compound; space group; method; result
FeTaSe3; No. 11; r2SCAN+rVV10; exfoliation energy 20.62 meV/Å²
molybdenum diselenide; No. 194; r2SCAN+rVV10; "exfoliation energy 22.8 meV/Å²; exfoliation energy 72 meV/atom; layer ionisation energy 5.59 eV; layer electron affinity 4.02 eV; layer thickness between outermost nuclei 3.31 Å"
NpHICl; No. 160; r2SCAN+rVV10; "exfoliation energy 13.9 meV/Å²; exfoliation energy 48 meV/atom; layer step in vacuum level 0.34 eV"
niobium diselenide; No. 187; r2SCAN+rVV10; "exfoliation energy 22.5 meV/Å²; exfoliation energy 78 meV/atom; layer ionisation energy 5.60 eV; layer electron affinity 5.52 eV"
GaSe; P63mc; r2SCAN+rVV10; "exfoliation energy 15.3 meV/Å²; exfoliation energy 47 meV/atom; layer ionisation energy 6.07 eV; layer electron affinity 3.52 eV"
GeVTe3; No. 148; r2SCAN+rVV10; "exfoliation energy 20.0 meV/Å²; exfoliation energy 83 meV/atom; layer ionisation energy 5.25 eV"